TiGeC2 (P3m1) by SevenNet-l3i5 (machine-learned potential) -> cell volume V 51.13 Å³, number of formula units Z 1
NbBS (P-6m2, #187) by r2SCAN+rVV10 -> cell volume V (Z = 2) 88.80 Å³